Calculated properties

Formula & Symmetry & Theory & E_vac − E_VBM [eV] \\
\hline
SrMg2Sb2(10-11) surface & P-3m1 & r²SCAN & 4.0 \\